DFT results

* Sn₄ZnPbS₂Te₄ (space group Cm, no. 8): DFT (PBEsol) conventional cell volume (24 atoms) 699.3 Å³, volume per atom 29.14 Å³